formula, space group, functional, remark, result
CsSrCO3F, P-6m2, r2SCAN, -, unit-cell volume 123.6 Å³; number of formula units Z 1; volume per atom 17.65 Å³
Li2AuBi, P-3m1, r2SCAN, -, conventional cell volume (Z = 2) 166.9 Å³
Ge3C, P3m1, r2SCAN, -, conventional cell volume 149.2 Å³; number of formula units Z 2
Sc3TiRh4SbTe3, P-43m, r2SCAN+rVV10, -, conventional cell volume 240.1 Å³; number of atoms in the cell 12; volume per atom 20.01 Å³
Cd2ZnSTe2, Imm2, Stillinger-Weber (force field), -, unit-cell volume 345.2 Å³; number of formula units Z 2; volume per atom 28.77 Å³
hexagonal P4O10, R3c, BEEF-vdW, -, "cell volume (hexagonal axes, 84 atoms) 1292 Å³"
LaYPd2, Amm2, GAM, doubtful: it relaxed to a cell whose proportions differ from the given one's by over 8%, cell volume 202.8 Å³; number of formula units Z 2; volume per atom 25.35 Å³
WNb2C3, Cm, HSE06, -, volume of the conventional unit cell 132.1 Å³; number of formula units Z 2
BaAuNiF6, C2, PBEsol, -, unit-cell volume 299.3 Å³; number of atoms in the cell 18
Co5H3, C2/m, r2SCAN, -, volume of the unit cell (16 atoms) 117.6 Å³
ordered Zn0.75Cd0.25S0.5Se0.5, Cm, rev-vdW-DF2, -, unit-cell volume (16 atoms) 371.6 Å³
Rb4PdPtC4, C2/m, CHGNet 0.3.0 (machine-learned potential), -, volume of the unit cell (Z = 2) 540.6 Å³